Computed values

2H-AlN, calcium-vacancy pair (Ca_Al–V_Al)
functional: HSE06
remark: the host may rearrange around Ca_Al–v_Al(0); Ca_Al–v_Al can rearrange into a lower defect
net spin moment (charge 0): 0 μB